First-principles data

At the r2SCAN+rVV10 level, Bi2Pt2Ba (space group P4/nmm) shows a formation energy from the elements of -0.67 eV/atom.

At the PBE0 level, RbCsF4 (space group I41/amd) shows a formation energy from the elements of -1.87 eV/atom.

At the PET-OMAD-S (machine-learned potential) level, YSi2 (space group R-3m) shows a formation energy from the elements of -0.61 eV/atom.

At the r²SCAN level, CeThN2BrCl (space group P4mm) shows a formation energy from the elements of -2.19 eV/atom.

According to r²SCAN, CaLaAlO4 (space group I4mm) has a formation energy from the elements of -3.47 eV/atom.

According to PBE, CrMn2C (space group Pnma) has a formation energy from the elements of -0.08 eV/atom.

At the r²SCAN level, ZrRh2Si2 (space group I4/mmm) shows a formation energy from the elements of -1.05 eV/atom.

At the PBEsol level, MgLi2GeO4 (space group C2/m) shows a formation energy from the elements of -2.19 eV/atom.

According to PBE0, Sc2Be3F12 (space group Pbcn) has a formation energy from the elements of -3.78 eV/atom.

At the r2SCAN+rVV10 level, RbF3 (space group Ibam) shows a formation energy from the elements of -1.60 eV/atom.

At the r2SCAN+rVV10 level, NbNCl2 (space group Imm2) shows a formation energy from the elements of -1.11 eV/atom.

According to r2SCAN+rVV10, MoLu6Sb2 (space group P-62m) has a formation energy from the elements of -0.60 eV/atom.